Crystal, Symmetry, Functional, Result
HfTaB3, Cmcm, r²SCAN, bare Drude plasma energy 4.27 eV; lowest unscreened intraband plasma energy over electric-field directions 3.95 eV; energy of the lowest plasmon mode 22.87 eV; total solar absorptance of an opaque surface 44 %; visible light transmittance of a 10 nm film 23 %; hyperbolic bandwidth 0.00 eV
TiRhAl, P-62m, r²SCAN, bare Drude plasma energy 1.62 eV; lowest unscreened intraband plasma energy over electric-field directions 1.56 eV; energy of the lowest plasmon mode 14.42 eV; total solar absorptance of an opaque surface 43 %; visible light transmittance of a 10 nm film 16 %; hyperbolic bandwidth 0.00 eV
VAlB, Cmcm, r²SCAN, bare Drude plasma energy 3.98 eV; lowest unscreened intraband plasma energy over electric-field directions 1.88 eV; energy of the lowest plasmon mode 20.99 eV; total solar absorptance of an opaque surface 49 %; visible light transmittance of a 10 nm film 19 %; hyperbolic bandwidth 0.40 eV
Zr₄GeC₂Sb, P6̄m2, r²SCAN, bare Drude plasma energy 4.51 eV; lowest unscreened intraband plasma energy over electric-field directions 2.90 eV; energy of the lowest plasmon mode 18.33 eV; −ε1/ε2 at 633 nm 0.02; total solar absorptance of an opaque surface 44 %; visible light transmittance of a 10 nm film 29 %
Sr₂NiPtN, P4/mmm, r²SCAN, bare Drude plasma energy 3.31 eV; lowest unscreened intraband plasma energy over electric-field directions 1.45 eV; energy of the lowest plasmon mode 4.43 eV; transparency bandwidth above the plasmon resonance 0.00 eV; total solar absorptance of an opaque surface 52 %; visible light transmittance of a 10 nm film 33 %
Sr₃MgCu₃, Cmcm, r²SCAN, bare Drude plasma energy 2.89 eV; lowest unscreened intraband plasma energy over electric-field directions 2.38 eV; energy of the lowest plasmon mode 7.46 eV; −ε1/ε2 at 633 nm 1.2; total solar absorptance of an opaque surface 29 %; visible light transmittance of a 10 nm film 44 %
Hf₂Zr₃TaN₆, C2/m, r²SCAN, bare Drude plasma energy 7.66 eV; lowest unscreened intraband plasma energy over electric-field directions 7.16 eV; energy of the lowest plasmon mode 3.58 eV; transparency bandwidth above the plasmon resonance 0.00 eV; −ε1/ε2 at 633 nm 5.1; total solar absorptance of an opaque surface 12 %
SrAu₂Sn₂, I4/mmm, r²SCAN, bare Drude plasma energy 6.15 eV; lowest unscreened intraband plasma energy over electric-field directions 4.76 eV; energy of the lowest plasmon mode 11.94 eV; −ε1/ε2 at 633 nm 1.3; total solar absorptance of an opaque surface 33 %; visible light transmittance of a 10 nm film 49 %
Zr₈O₃N, C2/m, r²SCAN, bare Drude plasma energy 2.95 eV; lowest unscreened intraband plasma energy over electric-field directions 2.55 eV; energy of the lowest plasmon mode 15.72 eV; total solar absorptance of an opaque surface 47 %; visible light transmittance of a 10 nm film 29 %; hyperbolic bandwidth 0.00 eV
Ir2ZnB, Cmcm, r²SCAN, bare Drude plasma energy 5.65 eV; lowest unscreened intraband plasma energy over electric-field directions 4.73 eV; energy of the lowest plasmon mode 23.64 eV; total solar absorptance of an opaque surface 45 %; visible light transmittance of a 10 nm film 29 %; hyperbolic bandwidth 0.00 eV
Mg2Cu, I4/mcm, r²SCAN, bare Drude plasma energy 7.14 eV; lowest unscreened intraband plasma energy over electric-field directions 6.81 eV; energy of the lowest plasmon mode 10.90 eV; −ε1/ε2 at 633 nm 2.6; total solar absorptance of an opaque surface 15 %; visible light transmittance of a 10 nm film 29 %
Heusler MgNi2In, Fm-3m, r²SCAN, "bare Drude plasma energy 6.63 eV; energy of the lowest plasmon mode 13.74 eV; −ε1/ε2 at 633 nm 0.48; total solar absorptance of an opaque surface 40 %; visible light transmittance of a 10 nm film 48 %; mean ε2 over 800–2500 nm (interband only, no Drude term) 9.0"
LuNiZn₄, P6̄m2, r²SCAN, bare Drude plasma energy 4.88 eV; lowest unscreened intraband plasma energy over electric-field directions 4.51 eV; energy of the lowest plasmon mode 13.57 eV; −ε1/ε2 at 633 nm 0.13; total solar absorptance of an opaque surface 36 %; visible light transmittance of a 10 nm film 28 %
Ag₄Au₃, C2/m, r²SCAN, bare Drude plasma energy 7.59 eV; lowest unscreened intraband plasma energy over electric-field directions 7.07 eV; −ε1/ε2 at 633 nm 4.6; total solar absorptance of an opaque surface 17 %; visible light transmittance of a 10 nm film 56 %; hyperbolic bandwidth 0.00 eV
Ti₃RhIr₂, P4/mmm, r²SCAN, bare Drude plasma energy 5.00 eV; lowest unscreened intraband plasma energy over electric-field directions 4.84 eV; energy of the lowest plasmon mode 12.12 eV; total solar absorptance of an opaque surface 42 %; visible light transmittance of a 10 nm film 16 %; hyperbolic bandwidth 0.00 eV
LaYRu₄P₄, P4/mmm, r²SCAN, bare Drude plasma energy 4.17 eV; lowest unscreened intraband plasma energy over electric-field directions 3.80 eV; energy of the lowest plasmon mode 17.80 eV; total solar absorptance of an opaque surface 50 %; visible light transmittance of a 10 nm film 30 %; hyperbolic bandwidth 0.00 eV